| crystal | symmetry | method | remark | result |
|---|---|---|---|---|
| MoMgO3 | C2/m, No. 12 | DFT (r2SCAN) | - | unit cell volume 654.6 Å³; number of atoms in the cell 60 |
| AlMgLa3Te7 | P6_3, No. 173 | r2SCAN+rVV10 | - | unit cell volume 764.4 Å³; number of formula units Z 2 |
| NbMo2CN2 | P3m1 | PET-OMAD-S (machine-learned potential) | - | unit cell volume 61.58 Å³; number of formula units Z 1; volume per atom 10.26 Å³ |
| GaBiO2 | P-3, No. 147 | r2SCAN+rVV10 | - | unit cell volume 394.6 Å³; number of formula units Z 6 |
| GdMnO3 | R-3c | MACE-MPA-0 (machine-learned potential) | not the ground state | unit cell volume (hexagonal axes) 354.3 Å³; number of formula units Z 6; volume per atom 11.81 Å³ |
| Pb3Pd5Ba | Cmcm, No. 63 | DFT (r2SCAN) | - | unit cell volume 826.9 Å³; number of atoms in the cell 36 |
| double perovskite TiLa2MgO6 | - | DFT-PBE | - | unit cell volume (Z = 2) 250.5 Å³ |
| Fe4GdB | P6/mmm, No. 191 | DFT (r2SCAN) | - | unit cell volume (12 atoms) 158.9 Å³ |
| GaInAg | Pmmm, No. 47 | DFT (r2SCAN) | - | unit cell volume 124.3 Å³; number of formula units Z 2 |
| PtSnHfSe5S | P1, No. 1 | BEEF-vdW | - | unit cell volume 246.4 Å³; number of atoms in the cell 9 |
| Pb4TeSe3 | Pm-3m | PW91 | - | unit cell volume 250.0 Å³; number of formula units Z 1 |
| BiZnHgI | P3m1, No. 156 | PBE+D3(BJ) | - | unit cell volume (Z = 1) 141.7 Å³ |
| Gd2Ge2O7 | P1 | DFT (r2SCAN) | - | unit cell volume 859.3 Å³; number of atoms in the cell 66 |
| Ru5CrCa24O36 | P-3, No. 147 | DFT (r2SCAN) | - | unit cell volume (66 atoms) 834.2 Å³ |
| ZrTi2N | P63/mmc | DFT (r2SCAN) | - | unit cell volume 120.0 Å³; number of atoms in the cell 8 |
| Ti2Be17 | R-3m | DFT (r2SCAN) | - | unit cell volume (hexagonal axes) 499.3 Å³; number of formula units Z 3 |
| TaN | P-62m, No. 189 | DFT-PBE | - | unit cell volume (Z = 3) 69.29 Å³; volume per atom 11.55 Å³ |
| antiperovskite Sr3GeO | Pnma, No. 62 | hybrid DFT (HSE06) | - | unit cell volume (Z = 4) 516.4 Å³ |
| Re8Mo | I4/mmm, No. 139 | DFT-PBEsol | - | unit cell volume (Z = 2) 265.4 Å³; volume per atom 14.74 Å³ |
| NaCl-type LuN | - | PET-OMAD-S (machine-learned potential) | - | unit cell volume (Z = 4) 101.5 Å³ |
| CoFeMo4B4 | P4/m, No. 83 | SevenNet-l3i5 (machine-learned potential) | - | unit cell volume (Z = 1) 105.1 Å³ |
| Ru2LuGeSi | Fmm2, No. 42 | HISS+SOC | - | unit cell volume (Z = 4) 328.2 Å³ |
| Zr3PdPt2ZnIn2 | Amm2 | DFT (r2SCAN) | - | unit cell volume 337.5 Å³; number of formula units Z 2 |
| NaAg2In3S6 | C2/m | DFT-PBEsol | - | unit cell volume 470.8 Å³; number of formula units Z 2 |
| MoTi4N5 | C2/m, No. 12 | GFN1-xTB (tight binding) | - | unit cell volume (20 atoms) 186.4 Å³ |
| orthorhombic VInO4 | - | DFT (LDA) | - | unit cell volume (24 atoms) 316.8 Å³ |
| InZnNi4Hf2 | P-3m1, No. 164 | DFT-PBEsol | - | unit cell volume (Z = 1) 117.4 Å³ |
| Ag4YLa5 | P4/mmm, No. 123 | DFT (r2SCAN) | - | unit cell volume (10 atoms) 295.0 Å³ |
| karrooite (Ti2MgO5) | - | DFT (r2SCAN) | - | unit cell volume 363.1 Å³; number of formula units Z 4; volume per atom 11.35 Å³ |
| NbCoF6 | P-1, No. 2 | r2SCAN+U | - | unit cell volume (16 atoms) 203.4 Å³; volume per atom 12.71 Å³ |
| NaRb2AsBr2Cl4 | I4/mmm, No. 139 | hybrid DFT (HSE06) | - | unit cell volume (20 atoms) 607.4 Å³ |
| VTa3Nb2C3 | P3m1 | DFT (LDA) | - | unit cell volume 116.4 Å³; number of atoms in the cell 9 |